First-principles data

formula & symmetry & functional & result \\
\hline
tetragonal HgS$_{2}$ & No. 113 & r2SCAN+rVV10 & unit cell volume 134.7 Å³; number of formula units Z 2 \\
BeAg2I4 & I-42m & r2SCAN & unit cell volume (Z = 2) 496.5 Å³; volume per atom 35.46 Å³ \\
tetragonal BaRuIrGe$_{2}$ & No. 119 & r2SCAN & unit cell volume (Z = 2) 210.4 Å³ \\
monoclinic Ca$_{4}$AsCl$_{5}$ & No. 12 & r2SCAN+rVV10 & unit cell volume 547.0 Å³; number of formula units Z 2; volume per atom 27.35 Å³ \\
trigonal CaZnSi$_{5}$As & No. 164 & r2SCAN & cell volume V (Z = 2) 333.0 Å³; volume per atom 20.81 Å³ \\
tetragonal Ba$_{4}$As$_{2}$O & No. 107 & HSE06 & unit cell volume (14 atoms) 461.3 Å³ \\
trigonal Al$_{6}$N$_{5}$P & No. 156 & PBEsol & unit cell volume 140.9 Å³; number of atoms in the cell 12 \\
tetragonal NbTi$_{3}$C$_{2}$N$_{2}$ & No. 139 & r2SCAN+D3(BJ) & unit cell volume 159.9 Å³; number of atoms in the cell 16 \\
orthorhombic Mg$_{8}$SeTe$_{7}$ & No. 25 & optPBE-vdW & volume of the conventional unit cell 535.4 Å³; number of formula units Z 1 \\
rock-salt SiC & Fm-3m & MACE-MPA-0 (machine-learned potential) & volume of the conventional unit cell 68.38 Å³; number of atoms in the cell 8 \\
cubic KH & No. 225 & rev-vdW-DF2 & unit cell volume 178.2 Å³; number of atoms in the cell 8 \\
rhombohedral NaScS$_{2}$ & No. 166 & PBEsol & volume of the unit cell (hexagonal axes, 12 atoms) 235.9 Å³; volume per atom 19.65 Å³ \\